Crystal & Space group & System & Theory & Remark & Result & measured \\
\hline
Cr$_2$Al & #139 & T/K = 600 & DFT-r2SCAN & - & median free path (heat carriers) 26 nm; median speed (heat carriers) 3.6 km/s; median lifetime (heat carriers) 8.0 ps & - \\
Zr6Sb2As & Amm2 & - & DFT-r2SCAN & - & density 7.35 g/cm³ & - \\
R$\bar{3}$m Sb$_2$Te$_3$(0001)/P2$_1$/c Ba$_2$Bi$_2$O$_5$(10$\bar{1}$) stack & - & - & r2SCAN+rVV10 with HSE06 band edges & - & valence offset (film less substrate) 0.307 eV; conduction offset (film less substrate) -2.21 eV & - \\
Rb$_2$Cr$_2$SnSe$_6$ & #12 & - & r2SCAN+rVV10 & - & distance to the next valence band of its spin 0.00 eV & - \\
Sc$_2$InAl$_3$As$_6$ & #6 & - & DFT (LDA) & doubtful: it includes the strain energy of another functional's geometry & formation energy -0.57 eV per atom & - \\
GdDyCu$_2$O$_4$ & #164 & - & DFT-HSE06 & 4f levels left out & calculated least direct gap 4.03 eV & - \\
SrIn$_2$ & #194 & - & DFT-r2SCAN & - & formation energy -0.62 eV per atom & - \\
BaZn$_2$Sn$_2$ & #139 & - & DFT-r2SCAN & - & states at the Fermi level 0.23 per eV per atom & - \\
Ni5ZnSe & P4/mmm & - & DFT-r2SCAN & - & volume 12.0 Å³ per atom & - \\
Cu$_7$Ge & #225 & - & DFT-HSE06 & - & volume 12.3 Å³ per atom & - \\
Fe3Pd3Pt2 & Cmmm & - & DFT-r2SCAN & - & elastic constant (C11) 279 GPa; elastic constant (C12) 150 GPa; elastic constant (C13) 172 GPa; elastic constant (C22) 271 GPa; elastic constant (C23) 169 GPa; elastic constant (C33) 259 GPa & - \\
La$_2$ZnGe & #11 & - & DFT-r2SCAN & - & elastic constant (C46) 8.9 GPa & - \\
Cs$_2$Cd$_2$SnTe$_4$ & #12 & - & r2SCAN+rVV10 & - & mean Bader basin volume (Cs) 40.0 Å³; mean Bader basin volume (Cd) 22.7 Å³; mean Bader basin volume (Sn) 26.0 Å³; mean Bader basin volume (Te) 46.3 Å³ & - \\
Ba$_2$Cu$_2$O$_5$ & #33 & p-type conduction & r2SCAN+SOC & The undoped crystal's own electrons and holes change the coefficient by 10 μV/K or more up to 10¹⁹ per cm³ at 900 K, and the second set's often at heavier doping and lower temperature too. Those values, of which some even have their sign reversed, hang on the gap, and on giving electrons and holes the same relaxation time. r2SCAN usually makes a gap too narrow; The holes are so heavy that they may hop rather than move in bands, which the calculation assumes & Seebeck coefficient at 900 K (doping 1e+19 per cm³) 636 μV/K; Seebeck coefficient at 900 K (doping 1e+20 per cm³) 492 μV/K; Seebeck coefficient at 900 K (doping 1e+21 per cm³) 295 μV/K & - \\
Ta$_4$Ga$_2$N & #55 & - & DFT-r2SCAN & - & lattice constant a 7.206 Å; lattice constant b 9.863 Å; lattice constant c 3.039 Å; density 13.49 g/cm³; mean distance to the nearest neighbour 2.308 Å; shortest distance between two atoms 2.155 Å & - \\
PtGeTe & #198 & - & DFT-r2SCAN & - & volume 20.8 Å³ per atom & - \\
Mg$_2$CdZnSe$_4$ & #115 & biaxial ε$_∥$ = +1%, (110) plane & DFT-r2SCAN & - & strain normal to the (110) plane -1.372 % & - \\
melt-quenched amorphous Hf$_{33.33}$O$_{66.67}$ & - & substitutional F impurity at the O site, ⟨…⟩ over sites & DFT-HSE06 & this method failed its lab check; a learned potential made the glass; only 2 of 6 sites gave a value & effective correlation energy U (charge 0) -0.46 eV & - \\
FePd6Au3 & P21/m & - & DFT-r2SCAN & - & resistivity times mean free path along worst axis 16.9 ×10⁻¹⁶ Ω m²; spin polarisation of current 56 % & - \\
scheelite-type BaWO4 & I41/a & - & vdW-DF3-opt2 & - & bulk modulus 64 GPa & bulk modulus 57 GPa \\
Nb$_3$ZnC & #63 & - & DFT-r2SCAN & - & elastic constant (C44) 85.7 GPa; elastic constant (C55) 119 GPa; elastic constant (C66) 149 GPa & - \\
Cs$_3$RbTe$_2$ & #115 & - & r2SCAN+rVV10 & - & energy above hull 34 meV/atom; cohesive energy 2.58 eV/atom; density 3.64 g/cm³; formation energy with spin-orbit coupling -1.216 eV/atom & - \\
SrBi2Se4 & R-3m & at 300 K & r2SCAN+rVV10 & - & lattice thermal conductivity (a) 2.9 W/(m K); lattice thermal conductivity (b) 2.9 W/(m K); lattice thermal conductivity (c) 0.85 W/(m K) & - \\
Gd3IO8 & Cmcm & - & DFT-r2SCAN & - & electron effective mass 0.87 electron masses & - \\